- Bi2Os2O7 (space group Fd-3m): DFT-PBEsol density 10.99 g/cm³, energy above competing phases 59 meV/atom, states at Fermi level 0.24 per eV per atom
- non-crystalline B15Fe73Ta12: DFT-r2SCAN (remark: a learned potential made the glass) density 9.19 g/cm³